{"formula": "eta-Ti3N2", "sg": "R-3m", "xc": "DFT (r2SCAN)", "plasma frequency [eV]": 2.80, "rms Fermi velocity ⟨v_F²⟩^(1/2) [×10⁵ m/s]": 3.09, "product of resistivity and mean free path [×10⁻¹⁶ Ω m²]": 20.6, "ħω_p,min [eV]": 2.50, "maximum plasma energy ħω_p [eV]": 3.31, "ρλ product along the best axis [×10⁻¹⁶ Ω m²]": 16.0}
{"formula": "tetragonal TiAg3Zn12", "sg": "P4/mmm", "xc": "DFT (r2SCAN)", "CIELAB lightness L*": 89, "a* value": -3, "yellowness (b*)": 2, "CIELAB chroma C*": 3}
{"formula": "Ba2CeSnS6", "sg": "P21/c", "xc": "r2SCAN+rVV10", "mean Bader effective charge QB of Ba [e]": 1.53, "mean Bader effective charge QB of Ce [e]": 1.91, "mean Bader effective charge QB of Sn [e]": 1.76, "mean Bader effective charge QB of S [e]": -1.12}
{"formula": "monoclinic YWN3", "sg": "Pm", "case": "at 300 kelvin", "xc": "DFT (r2SCAN)", "phonon thermal conductivity along the a axis [W m-1 K-1]": 14, "lattice thermal conductivity along the b axis [W m-1 K-1]": 25, "κL along c [W m-1 K-1]": 15}
{"formula": "Cu2GaFeO4", "sg": "P-6m2", "case": "+2.25% shear strain between [1-100] and [0001]", "xc": "hybrid DFT (HSE06)", "mean nearest-neighbour (NN) spacing [Å]": 1.887, "d_min(Fe–first shell) [Å]": 2.021, "maximum first-shell Fe–neighbour separation r_max [Å]": 2.025}
{"formula": "rhombohedral KSmS2", "sg": "R-3m", "xc": "full matrix elements in PBEsol, on HSE06's bands", "μn computed using full matrix elements [cm²/(V s)]": 33}
{"formula": "monoclinic AgBOF2", "sg": "P21/c", "xc": "DFT (r2SCAN)", "energy offset between the first and second valence bands [eV]": 0.00}
{"formula": "Ca3Cu2Zn3", "sg": "Cmcm", "xc": "DFT (r2SCAN)", "ΔHf [eV atom⁻¹]": -0.22}
{"formula": "Ca3SnO(110) with a Ga2AsP(100) [zincblende (110)] overlayer", "xc": "r2SCAN+rVV10", "ideal work of separation (W_sep) [J/m^2]": 1.37, "shortest nearest-neighbor distance across the interface [Å]": 2.58, "interfacial dipole energy [eV]": 2.65}
{"formula": "Ca2Ag2Ge", "sg": "C2/m", "xc": "DFT (r2SCAN)", "N(EF) [per eV per atom]": 0.65}
{"formula": "cubic Co3Ni(110) surface", "sg": "Pm-3m", "case": "terminated by half a layer of Co over CoNi", "xc": "DFT (r2SCAN)", "displacement of surface cobalt atoms away from the middle of the slab [Å]": -0.16}
{"formula": "rhombohedral AuSn2Se", "sg": "R-3m", "xc": "r2SCAN+rVV10", "reflectance at a wavelength of 450 nm [%]": 73, "reflectance at a wavelength of 550 nm [%]": 73, "reflectance at a wavelength of 633 nm [%]": 70, "reflectance at a wavelength of 650 nm [%]": 71}